Simulation summary

According to r2SCAN+rVV10, La4PCl5 (C2/m) has a bandwidth of hyperbolic dispersion of 0.67 eV and an average interband dielectric loss factor ε″ over the 800–2500 nm band of 9.0.
According to HSE06+D3, PtHf3Se8 (P1) ((001) plane strained biaxially by -2%) has a longest Se bond length in the first coordination shell of 2.714 Å and a strain perpendicular to the (001) plane of 1.265 %.
At the r2SCAN+D3(BJ)-ATM level, ordered ZnIn0.5Ga1.5O4 (R-3m) (remark: without LO-TO splitting) shows a highest optical phonon frequency at Γ of 680 cm-1.
At the DFT (PBEsol) level, a thin (0001)-oriented layer of ZnPt6La2 (~12 Å thick, indexed on the ordered crystal's axes, outermost Pt replaced by Ni) shows a work function φ of 4.53 eV.
According to r2SCAN + spin-orbit coupling, p-type conduction in K2Se3 (dipotassium triselenide) (Cmc21) (remark: The undoped crystal's own electrons and holes change the coefficient by 10 μV/K or more up to 10¹⁹ per cm³ at 900 K, and the second set's often at heavier doping and lower temperature too. Those values, of which some even have their sign reversed, hang on the gap, and on giving electrons and holes the same relaxation time. r2SCAN usually makes a gap too narrow. HSE06 gives these bands a gap of 1.49 eV) has a Seebeck coefficient (1e+18 cm⁻³ doping, 900 K) of -271 uV/K, a Seebeck coefficient (1e+19 cm⁻³ doping, 900 K) of 483 uV/K, a Seebeck coefficient (1e+20 cm⁻³ doping, 900 K) of 361 uV/K and a Seebeck coefficient (1e+21 cm⁻³ doping, 900 K) of 168 uV/K.
According to DFT (r2SCAN), ordered TiGe1.5Si0.5 (Pmma) has a density of states at the Fermi level of 0.24 per eV per atom.
At the r2SCAN+rVV10 level, perovskite sodium trifluoromanganate shows a modulus of elasticity in shear (isotropic) of 28.5 GPa, a tensile modulus (isotropic) of 75.3 GPa, an isotropic Poisson ratio ν of 0.320, a stiffness matrix element C11 of 131 GPa, a stiffness matrix element C12 of 47.0 GPa and a stiffness matrix element C13 of 58.9 GPa.
At the r2SCAN+rVV10 level, nickel(111) on a sodium fluoride (001) substrate (remark: this method failed a lab check: a work of adhesion's change between two substrates) shows a separation work of 0.420 J m⁻², a work of adhesion W_ad (at most 2γ_metal) of 0.418 J m⁻² and an equilibrium contact angle of 146 deg.
According to DFT (PBEsol), the Zr8Sc(10-10) surface (P6/mmm) (22.3 Å thick layer) has a γ_surf of 1.97 J m⁻².
According to r2SCAN + spin-orbit coupling, electron transport in anatase-type tantalum oxide nitride has a Seebeck coefficient (1e+18 cm⁻³ doping, 300 K) of -427 uV/K, a Seebeck coefficient (1e+19 cm⁻³ doping, 300 K) of -233 uV/K and a Seebeck coefficient (1e+20 cm⁻³ doping, 300 K) of -79 uV/K.
At the DFT (r2SCAN) level, KSrBe2(BO3)2F (P63/m) shows an energy above the hull (EAH) of 4 meV/atom, a cohesion energy of 6.07 eV atom⁻¹ and a ρ of 3.14 g cm⁻³.
According to DFT (r2SCAN), HgCoVTi (P4/nmm) has an area-averaged γ of the equilibrium crystal shape (ECS) of 1.14 J m⁻², a dominant facet family's share of the equilibrium crystal shape (ECS) area of 52 %, a flatness of the Wulff construction of 2.2, a particle elongation (Gibbs–Wulff construction) of 1, an ECS sphericity of 0.82 and a formation energy of a 5 nm nanoparticle of 0.054 eV atom⁻¹.